DFT results

trigonal KAgSeCl6 in P312, No. 149 / r²SCAN+rVV10 / cell volume V 254.2 Å³ / number of formula units Z 1
WAg in Cmmm / SevenNet-l3i5 (machine-learned potential) / cell volume V (Z = 2) 65.93 Å³ / volume per atom 16.48 Å³
monoclinic Ti4CO5 in C2/m, No. 12 / r²SCAN+rVV10 / cell volume V (20 atoms) 214.2 Å³ / volume per atom 10.71 Å³
Mg15CoO16 in P4/mmm / r²SCAN+U / cell volume V (32 atoms) 298.2 Å³
CsFeS2 in Immm / PBE / cell volume V 476.3 Å³ / number of atoms in the cell 16
monoclinic GaAl3O6 in Cm, No. 8 / HSEsol / cell volume V 188.4 Å³ / number of formula units Z 2
hexagonal HfIrGa in P-62m, No. 189 / r²SCAN / cell volume V (Z = 3) 149.8 Å³
CaC2-type barium acetylide / PBE+D3 / cell volume V 136.1 Å³ / number of formula units Z 2
orthorhombic Al3BP3N in Pmm2, No. 25 / r²SCAN / cell volume V (Z = 2) 249.2 Å³ / volume per atom 15.58 Å³
Ca3Cu3(PO4)4 in P21/c / r²SCAN+U / cell volume V 637.5 Å³ / number of atoms in the cell 52 / volume per atom 12.26 Å³
rhombohedral Ca3AgAl8 in R3m, No. 160 / r²SCAN / cell volume V (hexagonal axes) 737.6 Å³ / number of formula units Z 3
tetragonal InBeP in P4/nmm, No. 129 / PET-OMat-S (machine-learned potential) / cell volume V 114.5 Å³ / number of atoms in the cell 6
MgO in I4/mcm / r²SCAN0 / cell volume V (32 atoms) 295.7 Å³ / volume per atom 9.240 Å³
Sc4YN5 in I4/m / PBEsol / cell volume V (20 atoms) 236.8 Å³ / volume per atom 11.84 Å³
hexagonal TiPH in P-6m2, No. 187 / r²SCAN / cell volume V 31.95 Å³ / number of formula units Z 1
rhombohedral Sm4ScCo5Ge5 in R3m, No. 160 / PBE / cell volume V (hexagonal axes, 45 atoms) 907.2 Å³ / volume per atom 20.16 Å³
Ba3Al2Sn2 in Immm / PET-OMAD-S (machine-learned potential) / cell volume V 483.7 Å³ / number of atoms in the cell 14
rhombohedral antimony / PET-MAD-S 1.6 (machine-learned potential) / cell volume V (hexagonal axes, 6 atoms) 190.1 Å³
C15 HfZn2 in Fd-3m, No. 227 / PBEsol / cell volume V (Z = 8) 378.3 Å³
tetragonal platinum monosulfide / r²SCAN / cell volume V 74.71 Å³ / number of formula units Z 2 / volume per atom 18.68 Å³
alpha-lanthanum metaborate / r²SCAN / cell volume V 422.4 Å³ / number of atoms in the cell 40
tetragonal MgPbP2 in I-42d, No. 122 / HSE06 / cell volume V (16 atoms) 419.3 Å³
trigonal TaWN in P3m1, No. 156 / PBEsol / cell volume V (3 atoms) 37.89 Å³ / volume per atom 12.63 Å³
monoclinic Mg2CdZnS4 in Pm, No. 6 / LDA / cell volume V 175.9 Å³ / number of formula units Z 1 / volume per atom 21.99 Å³
rhombohedral tricobalt tellurate (Co3TeO6) in R3, No. 146 / PET-OMat-S (machine-learned potential) (remark: not the ground state) / cell volume V (hexagonal axes, Z = 3) 333.1 Å³
monoclinic Na2Tl2PtO6 in C2/m, No. 12 / r²SCAN / cell volume V (Z = 2) 309.8 Å³ / volume per atom 14.08 Å³
rhombohedral BaCu2In in R-3m, No. 166 / PBEsol / cell volume V (hexagonal axes) 290.7 Å³ / number of atoms in the cell 12
B1 rubidium chloride / PBEsol / cell volume V 279.1 Å³ / number of atoms in the cell 8 / volume per atom 34.89 Å³
monoclinic AgCd2GaSe2S2 in Cm, No. 8 / r²SCAN+rVV10 / cell volume V 394.2 Å³ / number of atoms in the cell 16
TaNbPt2 in C2/m / PBEsol / cell volume V 254.8 Å³ / number of formula units Z 4
PbNb(BF4)F6 in P1 / r²SCAN+rVV10 / cell volume V 185.6 Å³ / number of formula units Z 1
trigonal Pt2In3 in P-3m1, No. 164 / r²SCAN / cell volume V 101.0 Å³ / number of atoms in the cell 5